{"compound": "(110) tetragonal Ta2MnFe surface", "space_group": "No. 123", "system": "6.4 Å thick", "method": "PBEsol+DMFT", "γ_el [mJ/(mol K²)]": 28.580}
{"compound": "orthorhombic RbCuO2", "space_group": "No. 63", "method": "a learned potential, quasi-harmonic to first order, at constant pressure, without any electrons' part, on a structure that the potential relaxed and DFT didn't", "heat capacity at constant pressure at 300 K by a learned potential [J/(mol K)]": 81.2}